Computed values

formula & symmetry & system & method & remark & result \\
\hline
Sc$_{2}$MgZnGa$_{2}$ & P-6m2 & - & r2SCAN meta-GGA & - & net moment 0.00 μB/atom \\
CuScTiS$_{4}$ & Imma & p-type transport & r2SCAN with spin–orbit coupling & The undoped crystal's own electrons and holes change the coefficient by 10 μV/K or more up to 10²⁰ per cm³ at 300 K, up to 10²⁰ at 600 K and up to 10²⁰ at 900 K, and the second set's often at heavier doping and lower temperature too. Those values hang on the overlap, and on giving electrons and holes the same relaxation time. r2SCAN can close a real gap. HSE06 gives these bands a gap of 0.34 eV & Seebeck coefficient at 600 K (doping 1e+18 per cm³) 34 μV/K; Seebeck coefficient at 600 K (doping 1e+19 per cm³) 42 μV/K; Seebeck coefficient at 600 K (doping 1e+20 per cm³) 105 μV/K; Seebeck coefficient at 600 K (doping 1e+21 per cm³) 83 μV/K \\
Mg4Pt2GaGe & P-6m2 & - & MACE-MPA-0 (machine-learned potential) & - & bulk modulus 88 GPa \\
Ta$_{5}$Cr & C2/m & under uniaxial strain of -1% in the [001] direction & PET-OMat-S (machine-learned potential) & - & lowest optical phonon at the zone centre (negative if imaginary) 89.24 cm⁻¹ \\
C$_{11}$H$_{8}$N$_{4}$ & P2$_{1}$/m & - & HSE06 hybrid DFT & - & theoretical band gap 1.78 eV \\
Y$_{4}$RuRh$_{2}$ & I4/mmm & - & r2SCAN meta-GGA & - & permittivity at 633 nm (ε1) -1.5; permittivity at 633 nm (ε2) 12 \\
Hf$_{3}$Sn & Pm-3m & - & r2SCAN meta-GGA & - & theoretical band gap 0.00 eV \\
Cs$_{2}$K$_{2}$TeO$_{5}$ & P4$_{2}$/mnm & - & r2SCAN meta-GGA & - & field gradient Vzz (K) 2.76 ×10²¹ V/m²; field gradient's asymmetry (K) 0.70; quadrupole coupling size (K) 4.02 MHz; highest NQR line (K) 2.17 MHz; field gradient Vzz (Te) 3.96 ×10²¹ V/m²; field gradient's asymmetry (Te) 0.37 \\
Hf$_{2}$ZrNiCu$_{2}$Ga$_{3}$ & Amm2 & - & r2SCAN meta-GGA & - & states at the Fermi level 0.34 per eV per atom \\
BaSr2VF8 & P2/m & - & r2SCAN+U & - & volume 15.9 Å³/atom \\
VSiC$_{2}$ & Pmn2$_{1}$ & - & HSE06 hybrid DFT & - & theoretical band gap 0.00 eV \\
Nd$_{4}$Re$_{2}$O$_{11}$ & P4$_{2}$/n & - & r2SCAN shifted to the HSE06 gap & 4f levels left out & theoretical onset above band gap 0.04 eV; onset of direct absorption at 10 per μm 2.63 eV; direct absorption at 589 nm 4.8 per μm; efficiency of an ideal solar cell 0.5 μm thick by direct absorption 23.8 % \\
CuSeF & Pmn2$_{1}$ & - & r2SCAN meta-GGA & - & mean Bader basin volume (Cu) 10.8 Å³; mean Bader basin volume (Se) 21.8 Å³; mean Bader basin volume (F) 12.7 Å³ \\
WRh$_{2}$Zn & Fm-3m & - & r2SCAN meta-GGA & the magnetic order is undecided & largest atomic moment 0.32 μB; magnetisation 0.21 T; size of the spin polarisation at Fermi level 24 %; lead of parallel spins over the best other order 1 meV per magnetic atom \\
Ba$_{3}$P$_{4}$O$_{13}$(010) slab & P-1 & top layer a half layer of Ba, then O, from the bulk band edges & HSE06 hybrid DFT & - & surface ionization energy 6.66 eV \\
Sc$_{7}$Pd$_{3}$H$_{8}$ & P6$_{3}$mc & - & r2SCAN meta-GGA & - & theoretical band gap 0.00 eV \\
Cd$_{3}$MgSe$_{3}$Te & P3m1 & - & DFT-LDA & - & hole mass (harmonic mean over directions) 0.277 m_e \\
junction between β-Al$_{0.25}$In$_{0.25}$Ga$_{1.5}$O$_{3}$ and β-Ga$_{1.5}$Al$_{0.5}$O$_{3}$ grown on β-Ga$_{2}$O$_{3}$(001) & - & - & a dielectric-dependent hybrid with spin–orbit coupling & - & electron barrier from the first layer into the second 0.346 eV; theoretical first layer's gap 5.036 eV; theoretical second layer's gap 5.391 eV \\
CdGeAsP(001) slab & I2$_{1}$2$_{1}$2$_{1}$ & top layer a half layer of As, then CdGe, from the bulk band edges & HSE06 hybrid DFT & - & surface ionization energy 5.41 eV \\
Na$_{2}$CuVSe$_{4}$ & C2 & - & r2SCAN+rVV10 & - & density 4.08 g/cm³; energy above competing phases 18 meV/atom; cohesive energy 3.65 eV/atom \\
Ba$_{7}$Sr & Fm-3m & - & r2SCAN meta-GGA & - & volume 65.9 Å³/atom \\
Ga$_{2}$GeTe & I-42d & (001) in-plane biaxial strain of +3% & DFT-LDA & - & volume 26.4 Å³/atom \\
CdZn$_{4}$S$_{5}$ & P3m1 & at 300 kelvin & r2SCAN meta-GGA & - & lattice thermal conductivity (a) 13 W/(m K); lattice thermal conductivity (b) 13 W/(m K); lattice thermal conductivity (c) 7.2 W/(m K) \\
Na$_{2}$Cu$_{2}$HfS$_{4}$ & C2/m & - & r2SCAN+rVV10 & - & density 4.91 g/cm³; energy above competing phases 7 meV/atom; cohesive energy 4.50 eV/atom \\